DFT results

Cs₂KMoCl₆ (Fm3̄m); PBEsol; unit cell volume (Z = 4) 1224 Å³
Hg₅S₃SeTe (R3m); MACE-MPA-0 (machine-learned potential); volume of the unit cell (hexagonal axes) 894.7 Å³; number of formula units Z 3
Cd₄S₂TeSe (I4̄m2); LDA; cell volume V 342.5 Å³; number of formula units Z 2
sulvanite Cu3NbS4 (P-43m); rVV10; conventional cell volume 168.0 Å³; number of atoms in the cell 8; volume per atom 21.00 Å³